| crystal | space group | theory | result |
|---|---|---|---|
| H3O4N | Pna2_1, No. 33 | r²SCAN+rVV10 | isochoric heat capacity (50 K) 22.4 J/(mol K); isochoric heat capacity (100 K) 46.4 J/(mol K); isochoric heat capacity (200 K) 70.4 J/(mol K); isochoric heat capacity (298 K) 89.6 J/(mol K); isochoric heat capacity (600 K) 132.8 J/(mol K); isochoric heat capacity (1000 K) 162.4 J/(mol K) |
| cobalt tin sulfide Co3Sn2S2 | R-3m, No. 166 | r²SCAN | isochoric heat capacity (50 K) 41.3 J/(mol K); isochoric heat capacity (100 K) 93.8 J/(mol K); isochoric heat capacity (200 K) 140.7 J/(mol K); isochoric heat capacity (298 K) 157.5 J/(mol K); isochoric heat capacity (600 K) 170.1 J/(mol K); isochoric heat capacity (1000 K) 172.9 J/(mol K) |
| titanium oxide Ti8O13 | C2/m, No. 12 | r²SCAN, harmonic, at constant volume | harmonic heat capacity at 298 K by r2SCAN 397 J/(mol K) |
| Y4RuPt3 | P4/mmm | r²SCAN | energy above hull 40 meV/atom; cohesive energy 6.04 eV/atom; states at Fermi level 0.41 per eV per atom; unenhanced Sommerfeld coefficient 7.68 mJ/(mol K²); density 10.46 g/cm³; formation energy with spin-orbit coupling -1.030 eV/atom |